{"compound": "Hf5TaVC3", "space_group": "#156", "method": "PBEsol+DMFT", "Sommerfeld constant [mJ/(mol K²)]": 37.77}
{"compound": "Be5Ti", "space_group": "#191", "system": "using the Be5Hf cell parameters", "method": "PBEsol+DMFT", "Sommerfeld constant [mJ/(mol K²)]": 6.684}
{"compound": "CoReAs2", "space_group": "#194", "method": "PBEsol+DMFT", "Sommerfeld constant [mJ/(mol K²)]": 6.052}
{"compound": "Co3Ni", "space_group": "R-3m", "system": "+3% biaxial strain in the (0001) plane", "method": "PBEsol+DMFT", "Sommerfeld constant [mJ/(mol K²)]": 64.72}
{"compound": "LaTa2Fe3", "space_group": "P4/mmm", "system": "(110) surface, 6.4 Å film", "method": "PBEsol+DMFT", "Sommerfeld constant [mJ/(mol K²)]": 65.58}
{"compound": "Hf4Mo", "space_group": "#166", "method": "PBEsol+DMFT", "Sommerfeld constant [mJ/(mol K²)]": 9.405}
{"compound": "Re5Ni", "space_group": "#123", "method": "PBEsol+DMFT", "Sommerfeld constant [mJ/(mol K²)]": 15.048}
{"compound": "Pd2CuIn", "space_group": "#139", "method": "PBEsol+DMFT", "Sommerfeld constant [mJ/(mol K²)]": 2.400}
{"compound": "Co5Ni", "space_group": "P4/mmm", "method": "PBEsol+DMFT", "Sommerfeld constant [mJ/(mol K²)]": 79.44}
{"compound": "HfCo2Ga", "space_group": "#221", "method": "PBEsol+DMFT", "Sommerfeld constant [mJ/(mol K²)]": 12.008}
{"compound": "GdNiSn4Ge2", "space_group": "#166", "method": "PBEsol+DMFT", "Sommerfeld constant [mJ/(mol K²)]": 5.768}
{"compound": "W3VSi2C6", "space_group": "#156", "method": "PBEsol+DMFT", "Sommerfeld constant [mJ/(mol K²)]": 22.85}